DD-RSH-CAM predicts that a sulfur vacancy in SrB2S4 [P21/c, no. 14] (Wyckoff 4e, x = 0.37, y = 0.6, z = 0.83) (remark: further charges may be stable) has a charge-state transition level (0/2+) referenced to the VBM of 2.12 eV, a charge-state transition level (0/2+) under the CBM of 2.36 eV, a charge-state transition level (-/0) referenced to the VBM of 2.85 eV, a charge-state transition level (-/0) under the CBM of 1.64 eV, a charge-state transition level (2-/-) referenced to the VBM of 4.02 eV and a charge-state transition level (2-/-) under the CBM of 0.47 eV.

r2SCAN with spin–orbit coupling gives free holes in Y2AgF7 [R-3m, no. 166] (remark: The holes are so heavy that they may hop rather than move in bands, which the calculation assumes) a thermopower at 900 K for a doping level of 1e+18 cm⁻³ of 843 μV K⁻¹, a thermopower at 900 K for a doping level of 1e+19 cm⁻³ of 644 μV K⁻¹, a thermopower at 900 K for a doping level of 1e+20 cm⁻³ of 446 μV K⁻¹ and a thermopower at 900 K for a doping level of 1e+21 cm⁻³ of 249 μV K⁻¹.

DFT-r2SCAN gives Ti3Ag2In3 [Immm, no. 71] a n(Ti 3d) per atom summed over filled states of 2.9, a Ti 3d-band center vs. EF (occupied states) of -1.34 eV, a n(Ag 4d) per atom summed over filled states of 9.8, an Ag 4d-band center vs. EF (occupied states) of -5.50 eV, a n(In 5s) per atom summed over filled states of 1.1 and an In 5s-band center vs. EF (occupied states) of -6.39 eV.

HSE06+D3 predicts that Zr2PtS6 [P-3m1] (+3% uniaxial strain along [1-100]) has a V/N of 21.9 Å^3/atom.

DFT-HSE06 gives Hf4ZrC2N3 [C2/m, no. 12] a calculated bandgap of 0.00 eV.

HSE06 with spin–orbit coupling gives free holes in AgTiVO5 [C2/c, no. 15] (remark: The holes are so heavy that they may hop rather than move in bands, which the calculation assumes) a maximum power factor per unit relaxation time (PF/τ) at 300 K of 15 ×10¹⁰ W/(m K² s), a maximum power factor per unit relaxation time (PF/τ) at 600 K of 16 ×10¹⁰ W/(m K² s) and a maximum power factor per unit relaxation time (PF/τ) at 900 K of 15 ×10¹⁰ W/(m K² s).

DFT-PBEsol gives Cd5ZnS5Se [P3m1, no. 156] (remark: doubtful) an average electronic part of the relative permittivity of 6.447, an orientation-averaged phonon thermal conductivity at 300 K of 9.583 W/m·K, a κL perpendicular to c at 300 K of 10.54 W/m·K, a lattice thermal conductivity κL along c at 300 K of 7.664 W/m·K, an average κL at 300 K (isotopically pure) of 9.964 W/m·K and an orientationally averaged refractive index in the long-wavelength limit of 2.539.

optB88-vdW gives a 2D sheet of TaSe2 [R-3m, no. 166] (4-layer slab) a cleavage energy Ecl of 0.42 J m-2.

r2SCAN+rVV10 gives SeIBr [Cm, no. 8] an electron effective mass along a direction 17° from [101] of 0.29 mₑ, an electron effective mass along b of 0.67 mₑ and an electron effective mass along a direction 2° from [10−1] of 3.1 mₑ.

DFT-r2SCAN predicts that amorphous Si0.52Mg0.31B0.17O1.108N0.331 (remark: a learned potential made the glass) has an ε(0) of 6.400.

HSE06 with spin–orbit coupling predicts that n-type conduction in BaAu2SiSe3S [P1, no. 1] has a thermopower at 900 K for a doping level of 1e+18 cm⁻³ of -497 μV K⁻¹, a thermopower at 900 K for a doping level of 1e+19 cm⁻³ of -304 μV K⁻¹ and a thermopower at 900 K for a doping level of 1e+20 cm⁻³ of -146 μV K⁻¹.

DFT-r2SCAN predicts that ScZrIn2 [Pmmm, no. 47] has an absolute value of the nuclear quadrupole coupling constant of zirconium of 21.7 MHz, a highest zero-field quadrupole resonance frequency of the Zr nuclei of 6.03 MHz, an indium electric field gradient (Vzz) of -14.2 ×10²¹ V/m², an asymmetry parameter of the electric field gradient at In of 0.03, an absolute value of the nuclear quadrupole coupling constant of indium of 266 MHz and a highest zero-field quadrupole resonance frequency of the In nuclei of 44.3 MHz.

DFT-r2SCAN gives SrCu5As3 [Cmcm, no. 63] a partial DOS of Sr 4d states at EF per eV and Sr atom of 0.17, a partial DOS of Cu 3d states at EF per eV and Cu atom of 0.18, a partial DOS of As 4s states at EF per eV and As atom of 0.040 and a partial DOS of As 4p states at EF per eV and As atom of 0.53.

DFT-r2SCAN predicts that MgZn [Pmma, no. 51] has a partial DOS of Zn 3d states at EF per eV and Zn atom of 0.004.

DFT-HSE06 predicts that ZnPt2In [Pmm2, no. 25] (at the lattice parameters of MgPt2In) has a min. optical phonon freq. at Γ (imag. as negative) of 25.10 cm⁻¹.

DFT-r2SCAN predicts that ScPtGaGe [C2/m, no. 12] has an absolute value of the nuclear quadrupole coupling constant of gallium of 10.2 MHz, a highest zero-field quadrupole resonance frequency of the Ga nuclei of 5.85 MHz, a germanium electric field gradient (Vzz) of 5.79 ×10²¹ V/m², an asymmetry parameter of the electric field gradient at Ge of 0.65, an absolute value of the nuclear quadrupole coupling constant of germanium of 27.4 MHz and a highest zero-field quadrupole resonance frequency of the Ge nuclei of 4.41 MHz.

DFT-r2SCAN predicts that ScTiCu4ZnAl [P4/mmm, no. 123] has a ρλ along the worst axis of 14.6 ×10⁻¹⁶ Ω m².

r2SCAN+rVV10 predicts that Be2GeSiAs4 [Pc] has a mass density of 4.53 g/cc, a formation energy with respect to competing phases of 13 meV/atom and an E_coh of 3.87 eV atom⁻¹.

DFT-r2SCAN gives Ba2Cu(AsO4)2 [C2/m, no. 12] (at a temperature of 600 K) a phonon frequency below which 50% of the heat is carried for a grain size of 100 nm of 53 cm⁻¹ and a phonon frequency below which 90% of the heat is carried for a grain size of 100 nm of 394 cm⁻¹.

DFT-r2SCAN gives Pd4Zn [R-3m, no. 166] a n(Pd 4d) per atom summed over filled states of 9.4, a Pd 4d-band center vs. EF (occupied states) of -2.55 eV, a n(Zn 3d) per atom summed over filled states of 10 and a Zn 3d-band center vs. EF (occupied states) of -7.37 eV.

PET-MAD-S 1.6 (machine-learned potential) gives Ca3PBr3 [Pm-3m, no. 221] (remark: without LO-TO splitting) a highest phonon wavenumber at q = 0 (without LO–TO splitting) of 226 cm⁻¹.

DFT-HSE06 predicts that Mg2Cd2ZnTe5 [R3m, no. 160] has a min. optical phonon freq. at Γ (imag. as negative) of 22.37 cm⁻¹.

DD-RSH-CAM predicts that a selenium vacancy in Ta2Pd3Se8 [Pbam, no. 55] (4h site at (0.07, 0.38, 0.5)) (remark: further charges may be stable) has a charge-state transition level (0/+) referenced to the VBM of 0.40 eV and a charge-state transition level (0/+) under the CBM of 0.85 eV.

HSE06 with spin–orbit coupling predicts that free holes in bridgmanite (MgSiO3) has a thermopower at 300 K for a doping level of 1e+18 cm⁻³ of 717 μV K⁻¹, a thermopower at 300 K for a doping level of 1e+19 cm⁻³ of 519 μV K⁻¹, a thermopower at 300 K for a doping level of 1e+20 cm⁻³ of 328 μV K⁻¹ and a thermopower at 300 K for a doping level of 1e+21 cm⁻³ of 161 μV K⁻¹.